{"compound": "WSe2", "space_group": "#187", "method": "DFT (r2SCAN)", "powder d [pm/V]": 11.1, "largest d with pump and harmonic polarised alike [pm/V]": 16.1, "Miller ratio [pm/V]": 0.014}
{"compound": "zeta-Nb2O5", "system": "substitutional Si on the Nb site (SiNb)", "method": "r²SCAN with HSE06 band edges", "unpaired electrons (charge +3)": 2, "unpaired electrons (charge -1)": 0.00}
{"compound": "Sr2CaP4", "space_group": "#43", "method": "r²SCAN+rVV10", "mean on site force constant (Sr) [N/m]": 88, "mean on site force constant (Ca) [N/m]": 70, "mean on site force constant (P) [N/m]": 122}
{"compound": "InGaZnO4", "space_group": "#10", "system": "pair made of substitutional Mg on the Zn site and substitutional N on the O site (MgZn–NO), an ordered alloy", "method": "hybrid DFT (HSE06)", "remark": "Mg_Zn–N_O(+5) has rearranged away from the named sites; Mg_Zn–N_O(+5) may not be converged; Mg_Zn–N_O(+4) has rearranged away from the named sites; Mg_Zn–N_O(+4) may not be converged", "transition level above valence band (+5/+4) [eV]": 0.31, "transition level below conduction band (+5/+4) [eV]": 2.67}
{"compound": "La3PdO6", "space_group": "#148", "method": "hybrid DFT (HSE06)", "computed least direct gap [eV]": 2.71}
{"compound": "GdAuOSe", "space_group": "#129", "method": "WC", "hole mass (harmonic mean over directions) [m_e]": 0.259, "largest spin moment on one atom [μB]": 6.876}
{"compound": "AgAlGeS4", "space_group": "#82", "method": "PET-OMAD-S (machine-learned potential)", "remark": "without LO-TO splitting", "highest zone-center phonon frequency [cm⁻¹]": 428}
{"compound": "ZnSnSbAs", "space_group": "R3m", "system": "at 300 K", "method": "r²SCAN+rVV10", "median speed (heat carriers along the best direction) [km/s]": 1.5, "median lifetime (heat carriers along the best direction) [ps]": 67}
{"compound": "Y3IrO", "space_group": "#63", "method": "DFT (r2SCAN)", "volume [Å³ per atom]": 20.3}
{"compound": "AgNb2PS10 (100)", "space_group": "#15", "system": "terminated by S over 2 S, from the bulk band edges", "method": "hybrid DFT (HSE06)", "surface ionization energy [eV]": 5.74}
{"compound": "BaSr2Au4", "space_group": "#71", "method": "DFT (r2SCAN)", "states at the Fermi level per eV per atom of its element (Ba 5d)": 0.65, "states at the Fermi level per eV per atom of its element (Sr 4d)": 0.45, "states at the Fermi level per eV per atom of its element (Au 5d)": 0.032}
{"compound": "fcc Rh(100) grown on orthorhombic InS(100), fit 3", "method": "r²SCAN+rVV10", "shortest distance across [Å]": 2.23, "interface dipole [eV]": -0.636}
{"compound": "Mg3ZnO4", "space_group": "#47", "system": "vacancy on the Zn sublattice (VZn)", "method": "r²SCAN with HSE06 band edges", "remark": "further charges may be stable", "zero phonon line (electron capture at charge -1) [eV]": 3.60, "relaxation energy (electron capture at charge -1) [eV]": 0.84, "mean phonon energy (electron capture at charge -1) [meV]": 72, "lower bound on the Huang Rhys factor (electron capture at charge -1)": 11.7, "classical barrier to nonradiative capture (electron capture at charge -1) [eV]": 2.26, "emission peak if radiative (electron capture at charge -1) [eV]": 2.76}
{"compound": "KMg4Mn6O15", "space_group": "#229", "method": "r²SCAN+U", "reflectance (450 nm) [%]": 16, "reflectance (550 nm) [%]": 10, "reflectance (633 nm) [%]": 7, "reflectance (650 nm) [%]": 6}
{"compound": "Ag2AuGeSe4", "space_group": "#82", "method": "r²SCAN+rVV10", "formation energy [eV per atom]": -0.10}
{"compound": "Nb4N5", "space_group": "#87", "method": "DFT (r2SCAN)", "electron phonon coupling lambda": 2.19, "three lowest branches share of lambda [%]": 73, "superconducting temperature [K]": 16, "superconducting temperature anisotropic [K]": 17, "superconducting temperature by McMillan's formula [K]": 11, "superconducting temperature by Allen and Dynes formula [K]": 13}